{"formula": "monoclinic Ga2Se2S", "sg": "Cc", "xc": "DFT-r2SCAN", "refractive index n for polarisation along θ = 67° from z, φ = 0° from x": 2.446, "refractive index nb (E ∥ b)": 2.483, "refractive index n for polarisation along θ = 23° from z, φ = 180° from x": 2.546}
{"formula": "Cs3SnS3", "sg": "C2/c", "xc": "r2SCAN+rVV10", "enthalpy of formation [eV/atom]": -1.27}
{"formula": "trigonal Mn3Si2Te6", "sg": "P-31c", "xc": "DFT-r2SCAN", "remark": "not the ground state", "enthalpy of formation [eV/atom]": -0.36}
{"formula": "CrPt on amorphous ZrO2", "xc": "DFT-r2SCAN", "remark": "a learned potential made the glass", "work function of the metal surface exposed by separating the interface [eV]": 4.374, "work per unit area to separate the interface without relaxation [J m⁻²]": 2.618}
{"formula": "ScNi4Sn", "sg": "F-43m", "xc": "DFT-r2SCAN", "unscreened plasma energy of the conduction electrons [eV]": 3.08, "position of the lowest plasmon resonance [eV]": 14.64, "absorptance averaged over the solar spectrum in the opaque limit [%]": 41, "T_vis of a 10 nm film [%]": 19, "average imaginary part of the interband relative permittivity (800–2500 nm)": 41}
{"formula": "geigerite (Mn5(HAsO4)2(AsO4)2·10H2O)", "xc": "r2SCAN+U", "per-atom electron population of the occupied Mn(3d) states": 5.2, "DOS-weighted average of E − E_VBM over occupied Mn 3d states [eV]": -2.27, "per-atom electron population of the occupied H(1s) states": 0.4, "DOS-weighted average of E − E_VBM over occupied H 1s states [eV]": -8.28, "per-atom electron population of the occupied As(4s) states": 0.5, "DOS-weighted average of E − E_VBM over occupied As 4s states [eV]": -10.08}
{"formula": "rhombohedral Sn3As2Te2S4", "sg": "R-3m", "xc": "r2SCAN+rVV10", "bulk modulus B [GPa]": 44}
{"formula": "orthorhombic Y2Au3Si", "sg": "Pmm2", "case": "biaxial ε∥ = +1%, (100) plane", "xc": "MS-PBEl", "DOS near EF (about ±0.2 eV) [states/eV per atom]": 0.425}
{"formula": "Bi7ScTi6O24", "sg": "P1", "xc": "DFT-r2SCAN", "per-atom electron population of the occupied Bi(6s) states": 1.8, "DOS-weighted average of E − E_VBM over occupied Bi 6s states [eV]": -8.20, "per-atom electron population of the occupied Bi(6p) states": 1.3, "DOS-weighted average of E − E_VBM over occupied Bi 6p states [eV]": -3.89, "per-atom electron population of the occupied Sc(3d) states": 1.1, "DOS-weighted average of E − E_VBM over occupied Sc 3d states [eV]": -2.98}
{"formula": "C4H8Cl2GeO2", "sg": "C2/c", "case": "electrons", "xc": "r2SCAN + SOC", "maximum PF/τ at 300 K [×10¹⁰ W/(m K² s)]": 14, "maximum PF/τ at 600 K [×10¹⁰ W/(m K² s)]": 27, "maximum PF/τ at 900 K [×10¹⁰ W/(m K² s)]": 38}
{"formula": "corundum-type V2O3", "sg": "R-3c", "case": "at 3 GPa", "xc": "PBEsol+DMFT", "largest long-lived d-shell local moment in the paramagnetic state [Bohr magnetons]": 1.586, "highest instantaneous on-site magnetic moment of the d electrons [Bohr magnetons]": 2.048, "mass enhancement m*/m": 4.685}
{"formula": "tetragonal La2Gd2Si2O7S3", "sg": "I41/amd", "xc": "r2SCAN+U, at the ground state's structure", "estimated EC − E_5d(Ce³⁺) [eV]": 0.23}
{"formula": "tetragonal Mg2TiGa", "sg": "P4/mmm", "xc": "DFT-HSE06", "DOS near EF (about ±0.2 eV) [states/eV per atom]": 0.427, "average electron speed at the Fermi level [10⁵ m/s]": 4.707, "Hill shear modulus [GPa]": 51.40, "modulus of elasticity (Hill average) [GPa]": 125.7, "c11 [GPa]": 117.5, "c12 [GPa]": 71.69}
{"formula": "tetragonal Ba2LaBiO6", "sg": "I4/m", "xc": "DFT-HSE06", "computed bandgap energy [eV]": 3.54, "experiment": "Ba2LaBiO6 (phase not stated): optical gap 1.77 eV (powder, diffuse reflectance)"}
{"formula": "monoclinic TaSe2", "sg": "C2/m", "xc": "r2SCAN+rVV10", "Ta 5d partial density of states at the Fermi level per eV per Ta atom": 0.83, "Se 4p partial density of states at the Fermi level per eV per Se atom": 0.17}
{"formula": "monoclinic LuBiO4", "sg": "P21/c", "case": "CB electrons", "xc": "r2SCAN + SOC", "S at carrier concentration 1e+18 cm⁻³ and T = 900 K [μV K⁻¹]": -506, "S at carrier concentration 1e+19 cm⁻³ and T = 900 K [μV K⁻¹]": -318, "S at carrier concentration 1e+20 cm⁻³ and T = 900 K [μV K⁻¹]": -145}